DFT results

1. HfZn2Al3 in Cmmm, orthorhombic: r²SCAN single-crystal elastic constant C11 185 GPa, single-crystal elastic constant C12 65.4 GPa, single-crystal elastic constant C13 66.7 GPa, single-crystal elastic constant C22 165 GPa, single-crystal elastic constant C23 77.1 GPa, single-crystal elastic constant C33 177 GPa
2. MoRh2Al8 in Immm, orthorhombic: r²SCAN single-crystal elastic constant C44 118 GPa, single-crystal elastic constant C55 119 GPa, single-crystal elastic constant C66 87.6 GPa
3. Ta2Fe3Pt4 in C2/m, monoclinic: r²SCAN single-crystal elastic constant C46 8.4 GPa
4. Ba2GdCl7 in P21/c, monoclinic: r²SCAN+rVV10 single-crystal elastic constant C44 18.4 GPa, single-crystal elastic constant C55 16.7 GPa, single-crystal elastic constant C66 16.4 GPa, single-crystal elastic constant C15 0.3 GPa, single-crystal elastic constant C25 -0.5 GPa, single-crystal elastic constant C35 1.2 GPa
5. Ba2GaSn2 in C2/m, monoclinic: r²SCAN single-crystal elastic constant C11 47.9 GPa, single-crystal elastic constant C12 21.1 GPa, single-crystal elastic constant C13 13.1 GPa, single-crystal elastic constant C22 50.9 GPa, single-crystal elastic constant C23 21.2 GPa, single-crystal elastic constant C33 76.5 GPa
6. VCoNi6 in Amm2, orthorhombic: r²SCAN single-crystal elastic constant C11 292 GPa, single-crystal elastic constant C12 168 GPa, single-crystal elastic constant C13 189 GPa, single-crystal elastic constant C22 316 GPa, single-crystal elastic constant C23 164 GPa, single-crystal elastic constant C33 299 GPa
7. Y3CoCu in C2/m, monoclinic: r²SCAN single-crystal elastic constant C46 -8.6 GPa
8. Sc4GeS3 in I4/mmm, tetragonal: r²SCAN single-crystal elastic constant C11 232 GPa, single-crystal elastic constant C12 32.8 GPa, single-crystal elastic constant C13 32.9 GPa, single-crystal elastic constant C33 218 GPa, single-crystal elastic constant C44 51.2 GPa, single-crystal elastic constant C66 51.3 GPa
9. ordered Sr0.75Ca0.25Zn in P4/mmm, tetragonal: r²SCAN single-crystal elastic constant C11 49.5 GPa, single-crystal elastic constant C12 19.6 GPa, single-crystal elastic constant C13 19.1 GPa, single-crystal elastic constant C33 51.7 GPa, single-crystal elastic constant C44 21.5 GPa, single-crystal elastic constant C66 24.8 GPa
10. Ca2YNbO6 in C2/m, monoclinic: r²SCAN single-crystal elastic constant C11 275 GPa, single-crystal elastic constant C12 68.0 GPa, single-crystal elastic constant C13 113 GPa, single-crystal elastic constant C22 256 GPa, single-crystal elastic constant C23 118 GPa, single-crystal elastic constant C33 270 GPa
11. AgPd3S4 in P42/m, tetragonal: r²SCAN single-crystal elastic constant C11 136 GPa, single-crystal elastic constant C12 79.2 GPa, single-crystal elastic constant C13 74.4 GPa, single-crystal elastic constant C33 185 GPa, single-crystal elastic constant C44 16.8 GPa, single-crystal elastic constant C66 35.6 GPa
12. Hf2NbGa2 in P4/mbm: r²SCAN single-crystal elastic constant C11 251 GPa, single-crystal elastic constant C12 68.4 GPa, single-crystal elastic constant C13 96.0 GPa, single-crystal elastic constant C33 200 GPa, single-crystal elastic constant C44 114 GPa, single-crystal elastic constant C66 92.1 GPa
13. AgCrP2Se6 in C2, monoclinic: r²SCAN+rVV10 single-crystal elastic constant C44 7.4 GPa, single-crystal elastic constant C55 7.8 GPa, single-crystal elastic constant C66 28.6 GPa, single-crystal elastic constant C15 0.1 GPa, single-crystal elastic constant C25 -0.5 GPa, single-crystal elastic constant C35 -0.2 GPa
14. Ti2V3Mn in R-3m, rhombohedral: r²SCAN single-crystal elastic constant C11 251 GPa, single-crystal elastic constant C12 140 GPa, single-crystal elastic constant C13 134 GPa, single-crystal elastic constant C33 286 GPa, single-crystal elastic constant C44 50.3 GPa, single-crystal elastic constant C14 10.8 GPa
15. PrMnSi2 in Cmcm, orthorhombic: r²SCAN single-crystal elastic constant C44 75.7 GPa, single-crystal elastic constant C55 73.9 GPa, single-crystal elastic constant C66 82.2 GPa
16. Ag5In in C2/m: r²SCAN single-crystal elastic constant C46 -14.1 GPa
17. GdFe4B in P6/mmm, hexagonal: r²SCAN single-crystal elastic constant C11 254 GPa, single-crystal elastic constant C12 85.7 GPa, single-crystal elastic constant C13 87.6 GPa, single-crystal elastic constant C33 281 GPa, single-crystal elastic constant C44 82.3 GPa
18. MgSe2O6F2 in P-3: r²SCAN+rVV10 single-crystal elastic constant C11 57.7 GPa, single-crystal elastic constant C12 3.6 GPa, single-crystal elastic constant C13 14.1 GPa, single-crystal elastic constant C33 30.8 GPa, single-crystal elastic constant C44 13.9 GPa, single-crystal elastic constant C14 -5.2 GPa
19. SrLaInO4 in Pca21, orthorhombic: r²SCAN single-crystal elastic constant C44 47.6 GPa, single-crystal elastic constant C55 59.3 GPa, single-crystal elastic constant C66 57.2 GPa
20. La3Ni2Sn4 in C2/m, monoclinic: r²SCAN single-crystal elastic constant C46 4.1 GPa
21. LaRu2Ga2B in P4/mmm, tetragonal: r²SCAN single-crystal elastic constant C11 349 GPa, single-crystal elastic constant C12 89.1 GPa, single-crystal elastic constant C13 57.5 GPa, single-crystal elastic constant C33 238 GPa, single-crystal elastic constant C44 79.6 GPa, single-crystal elastic constant C66 115 GPa
22. Sr3Sn2As4 in C2/c, monoclinic: r²SCAN+rVV10 single-crystal elastic constant C46 -3.4 GPa
23. Pd2Zn6Al in C2/m, monoclinic: r²SCAN single-crystal elastic constant C44 34.1 GPa, single-crystal elastic constant C55 57.2 GPa, single-crystal elastic constant C66 26.4 GPa, single-crystal elastic constant C15 4.7 GPa, single-crystal elastic constant C25 8.2 GPa, single-crystal elastic constant C35 -17.0 GPa
24. ScRuRhSi2 in I-4m2, tetragonal: r²SCAN single-crystal elastic constant C11 294 GPa, single-crystal elastic constant C12 140 GPa, single-crystal elastic constant C13 108 GPa, single-crystal elastic constant C33 293 GPa, single-crystal elastic constant C44 69.8 GPa, single-crystal elastic constant C66 133 GPa
25. BeZnSi2P4 in I-4, tetragonal: r²SCAN single-crystal elastic constant C16 0.8 GPa
26. CoAlF6 in P-1, triclinic: r²SCAN+U single-crystal elastic constant C45 -6.4 GPa, single-crystal elastic constant C46 -4.6 GPa, single-crystal elastic constant C56 -30.0 GPa
27. Mg3Ga5 in Cmcm, orthorhombic: r²SCAN single-crystal elastic constant C11 83.5 GPa, single-crystal elastic constant C12 44.6 GPa, single-crystal elastic constant C13 27.6 GPa, single-crystal elastic constant C22 116 GPa, single-crystal elastic constant C23 46.6 GPa, single-crystal elastic constant C33 82.9 GPa
28. CoSbTe in P2/m: r²SCAN single-crystal elastic constant C11 159 GPa, single-crystal elastic constant C12 76.7 GPa, single-crystal elastic constant C13 45.3 GPa, single-crystal elastic constant C22 164 GPa, single-crystal elastic constant C23 38.2 GPa, single-crystal elastic constant C33 221 GPa
29. In6Ga in C2/m, monoclinic: r²SCAN (remark: elastically unstable) single-crystal elastic constant C44 -0.9 GPa, single-crystal elastic constant C55 19.2 GPa, single-crystal elastic constant C66 1.0 GPa, single-crystal elastic constant C15 5.0 GPa, single-crystal elastic constant C25 10.6 GPa, single-crystal elastic constant C35 -11.8 GPa
30. Y3InP in Pnma, orthorhombic: r²SCAN+rVV10 single-crystal elastic constant C44 44.6 GPa, single-crystal elastic constant C55 41.2 GPa, single-crystal elastic constant C66 56.3 GPa
31. LaY3Ag2 in P4/mmm, tetragonal: r²SCAN single-crystal elastic constant C11 78.5 GPa, single-crystal elastic constant C12 36.5 GPa, single-crystal elastic constant C13 34.8 GPa, single-crystal elastic constant C33 62.8 GPa, single-crystal elastic constant C44 30.2 GPa, single-crystal elastic constant C66 22.6 GPa
32. K4BaSi3O9 in Ama2, orthorhombic: r²SCAN single-crystal elastic constant C44 29.9 GPa, single-crystal elastic constant C55 30.4 GPa, single-crystal elastic constant C66 39.3 GPa